{"compound": "Cd4Hg2SeTe5", "space_group": "No. 156", "method": "PET-OMat-S (machine-learned potential)", "volume of the conventional unit cell (12 atoms) [Å³]": 425.5}
{"compound": "CrCdF6", "space_group": "No. 148", "method": "r²SCAN+U", "volume of the conventional unit cell (hexagonal axes, Z = 3) [Å³]": 319.4, "volume per atom [Å³]": 13.31}
{"compound": "ZrSiSe4", "space_group": "I41/a", "method": "r²SCAN", "volume of the conventional unit cell (24 atoms) [Å³]": 535.3}
{"compound": "Ti2V2TaSi10", "space_group": "No. 139", "method": "GGA-PBEsol", "volume of the conventional unit cell [Å³]": 404.1, "number of formula units Z": 2, "volume per atom [Å³]": 13.47}